DFT results

Task: estimate the HSE06 result for tetragonal HgMnS4C4N4 (I-4).
Answer: theoretical smallest valence-to-conduction band separation at the same k-point 3.66 eV and theoretical SOC-corrected band gap 3.46 eV

Task: estimate the r2SCAN result for tetragonal phosphoric anhydride (P41212).
Answer: theoretical smallest valence-to-conduction band separation at the same k-point 5.04 eV

Task: estimate the PBE+D3 result for sphalerite zinc telluride.
Answer: theoretical smallest valence-to-conduction band separation at the same k-point 1.29 eV
As measured, ZnTe (F-43m) has a band gap of 2.26 eV (298 K).

Task: estimate the HSE06 result for trigonal SnUCl6 (P-31c).
Answer: theoretical smallest valence-to-conduction band separation at the same k-point 2.76 eV

Q: What does HSE06 give for trigonal HgCa2Cs3F9 (P-3m1)?
A: The theoretical smallest valence-to-conduction band separation at the same k-point is 5.84 eV, the theoretical SOC-corrected band gap is 5.68 eV and the theoretical minimum direct band gap with spin-orbit coupling is 5.73 eV.

Task: estimate the HSE06 result for monoclinic Pa2CuLi2S6 (C2/m).
Answer: theoretical smallest valence-to-conduction band separation at the same k-point 1.32 eV

Q: What does HSE06 give for monoclinic Lu5CsSe8 (C2/m)?
A: The theoretical smallest valence-to-conduction band separation at the same k-point is 2.55 eV, the theoretical SOC-corrected band gap is 2.21 eV and the theoretical minimum direct band gap with spin-orbit coupling is 2.41 eV.

Q: What does HSE06 give for KSr3BiO6 (R-3c)?
A: The theoretical smallest valence-to-conduction band separation at the same k-point is 3.31 eV, the theoretical SOC-corrected band gap is 3.25 eV and the theoretical minimum direct band gap with spin-orbit coupling is 3.33 eV.

Task: estimate the HSE06 result for triclinic TiInTl2Br6 (P-1).
Answer: theoretical smallest valence-to-conduction band separation at the same k-point 2.32 eV and theoretical SOC-corrected band gap 2.25 eV

Q: What does HSE06 give for orthorhombic Zn3Cs2GeAs4 (C222)?
A: The theoretical smallest valence-to-conduction band separation at the same k-point is 0.20 eV, the theoretical SOC-corrected band gap is 0.08 eV and the theoretical minimum direct band gap with spin-orbit coupling is 0.08 eV.

Q: What does HSE06 give for monoclinic PuSrBa2O6 (P21/c)?
A: The theoretical smallest valence-to-conduction band separation at the same k-point is 2.83 eV.

Task: estimate the HSE06 result for α-zirconium disulfate.
Answer: theoretical smallest valence-to-conduction band separation at the same k-point 5.54 eV